1. calcium disulfide (Immm): GAM unit-cell volume (Z = 2) 145.2 Å³
2. PbCdSn2Te2Se2 (Pmmm): DFT (PBEsol) unit-cell volume (Z = 1) 226.4 Å³
3. Na4AsI (I4/mmm): DFT-LDA unit-cell volume 351.9 Å³, number of atoms in the cell 12
4. Ga2InAsS3 (Cm): SevenNet-0 (machine-learned potential) unit-cell volume (14 atoms) 345.6 Å³
5. LiBeP (P4/nmm): DFT (PBE) unit-cell volume (6 atoms) 77.92 Å³
6. silicon phosphide (R-3m): BEEF-vdW unit-cell volume (hexagonal axes) 260.5 Å³, number of atoms in the cell 12
7. CuGaSTe (Aem2): DFT (PBEsol) unit-cell volume (Z = 8) 722.0 Å³
8. Mg2CuGa3 (Pmm2): DFT (PBEsol) unit-cell volume 101.1 Å³, number of formula units Z 1
9. KLiTiSe3 (C2/c): r2SCAN+rVV10 unit-cell volume (Z = 4) 596.4 Å³
10. CdZnSe2 (P3m1): DFT (PBE) unit-cell volume 105.9 Å³, number of formula units Z 1, volume per atom 26.48 Å³
11. sulphur dioxide (Aea2): r2SCAN+D3(BJ) unit-cell volume 202.5 Å³, number of formula units Z 4
12. CsKI2O6 (Pm): SOGGA unit-cell volume 180.8 Å³, number of formula units Z 1, volume per atom 18.08 Å³
13. rocksalt zirconium monosulfide: r2SCAN meta-GGA unit-cell volume 142.6 Å³, number of formula units Z 4
14. ZnIn2SnP4 (Fmm2): DFT (PBEsol) unit-cell volume (Z = 4) 762.3 Å³, volume per atom 23.82 Å³
15. Tl4Ag3AuTi2Te8 (P222): r2SCAN+rVV10 unit-cell volume 561.2 Å³, number of formula units Z 1
16. ScCu3Zn6 (P21/c): r2SCAN meta-GGA unit-cell volume (Z = 2) 287.2 Å³
17. PtCuPS2 (Cmc21): DFT (PBEsol) unit-cell volume (20 atoms) 324.9 Å³
18. octalithium plumbate (R-3): PET-OMAD-S (machine-learned potential) unit-cell volume (hexagonal axes) 415.7 Å³, number of formula units Z 3
19. K2AuBi (Cmcm): r2SCAN+rVV10 unit-cell volume 548.0 Å³, number of formula units Z 4
20. Mn4W2O9 (Cc): r2SCAN+U unit-cell volume 693.0 Å³, number of atoms in the cell 60, volume per atom 11.55 Å³
21. MgRhCuGa (Pmmm): r2SCAN meta-GGA unit-cell volume (4 atoms) 55.60 Å³
22. Sr2CrTiO6 (P4/mmm): r2SCAN+U unit-cell volume (20 atoms) 231.6 Å³
23. rocksalt yttrium arsenide: DFT (PBEsol) unit-cell volume (Z = 4) 190.1 Å³
24. CoNiSi4 (C2/m): DFT (PBE) unit-cell volume (Z = 4) 311.6 Å³
25. NaLaSn2O6 (I-42m): SevenNet-l3i5 (machine-learned potential) unit-cell volume (Z = 2) 266.6 Å³
26. SrHfP2O8 (C2/m): MACE-MPA-0 (machine-learned potential) unit-cell volume (24 atoms) 347.3 Å³
27. Sr2CeThN4 (P2/m): r2SCAN meta-GGA unit-cell volume 141.8 Å³, number of atoms in the cell 8
28. CrWN2 (P-3m1): DFT (PBE) unit-cell volume (Z = 1) 36.96 Å³
29. YAg2Ga2 (I4/mmm): r2SCAN meta-GGA unit-cell volume (Z = 2) 198.7 Å³, volume per atom 19.87 Å³
30. WFe2 Laves phase: r2SCAN meta-GGA unit-cell volume 154.8 Å³, number of formula units Z 4, volume per atom 12.90 Å³
31. K2Li3AgV2O8 (P-4): MACE-MPA-0+D3(BJ) (machine-learned potential) unit-cell volume 211.7 Å³, number of atoms in the cell 16
32. NaAlSe2 (I-42d): PET-MAD-S 1.6 (machine-learned potential) unit-cell volume (16 atoms) 418.7 Å³